Compound  Symmetry  Method  Result
As2 Bi2 K1 Rb3 Sr4  Imm2  r2SCAN  unit cell volume 1048 Å³; number of formula units Z 2
Ga1 Ir4 Si3 Y2  P-4m2  r2SCAN  cell volume V 168.3 Å³; number of atoms in the cell 10; volume per atom 16.83 Å³
Al4 Au1 La2 Zn3  P-4m2  r2SCAN  conventional cell volume (Z = 1) 201.2 Å³; volume per atom 20.12 Å³
In2GaAlO6  P-6m2  HSE06  unit cell volume 111.5 Å³; number of formula units Z 1
Al1 In2 N6 Sc3  C2/m  PET-OMat-S (machine-learned potential)  unit cell volume (24 atoms) 276.6 Å³; volume per atom 11.52 Å³
La2YAlO6  P4/mmm  PET-OMat-S (machine-learned potential)  unit cell volume 136.2 Å³; number of atoms in the cell 10; volume per atom 13.62 Å³
Hf2 N4 Ti1 Zr1  C2/m  r2SCAN  unit-cell volume 179.8 Å³; number of formula units Z 2
Ba2InTiTe5  Cmc21  r²SCAN+rVV10  volume of the conventional unit cell (Z = 4) 1243 Å³; volume per atom 34.53 Å³